Computed values

[DFT (r2SCAN)] orthorhombic LiPN₂ (Pna2₁, No. 33): unit cell volume = 148.6 Å³, number of formula units Z = 4
[DFT (r2SCAN)] tetragonal Li₂CaOTe (P4/mmm, No. 123): cell volume V (Z = 1) = 87.30 Å³
[r²SCAN+rVV10] rhombohedral Y₈Ge₃Te₄Se (R-3m, No. 166): cell volume (hexagonal axes) = 1300 Å³, number of atoms in the cell = 48
[DFT-PBEsol] monoclinic NaLiGa₈ (C2/m, No. 12): unit cell volume = 386.8 Å³, number of formula units Z = 2
[DFT-PBE] orthorhombic Fe₃Co₈Ga (Immm, No. 71): unit cell volume = 274.6 Å³, number of atoms in the cell = 24, volume per atom = 11.44 Å³
[rVV10] trigonal Zr₂SnPtS₈ (P3m1, No. 156): conventional cell volume (Z = 1) = 266.2 Å³, volume per atom = 22.18 Å³
[DFT (r2SCAN)] tetragonal LiCa₂Ga₂N₂H (I4/mmm, No. 139): unit cell volume = 233.8 Å³, number of atoms in the cell = 16
[DFT-PBEsol] cubic platinum(IV) selenide (PtSe₂) (Pa-3, No. 205): unit cell volume (12 atoms) = 231.5 Å³, volume per atom = 19.29 Å³
[r²SCAN+rVV10] rock-salt titanium mononitride (Fm-3m, No. 225): conventional cell volume (Z = 4) = 75.85 Å³
[DFT (r2SCAN)] orthorhombic AlB₂PAs₂ (Imm2, No. 44): conventional cell volume = 189.4 Å³, number of formula units Z = 2
[r²SCAN+U] monoclinic Ra₃Y₂Cu₂PtO₁₀ (C2/m, No. 12): volume of the conventional unit cell = 537.8 Å³, number of atoms in the cell = 36
[DFT (r2SCAN)] spinel CdRh₂O₄: unit cell volume (56 atoms) = 680.4 Å³
[r²SCAN+rVV10] monoclinic La₃SbTe₂ (C2/c, No. 15): volume of the conventional unit cell = 818.4 Å³, number of atoms in the cell = 24, volume per atom = 34.10 Å³
[SevenNet-l3i5 (machine-learned potential)] trigonal In₃NAsSb (P3m1, No. 156): volume of the conventional unit cell (12 atoms) = 317.7 Å³
[DFT-PBEsol] orthorhombic SnSiGe₂O₈ (Imm2, No. 44): volume of the unit cell = 233.2 Å³, number of formula units Z = 2
[DFT-PBEsol] orthorhombic Mo₃Al (Immm, No. 71): cell volume (8 atoms) = 120.8 Å³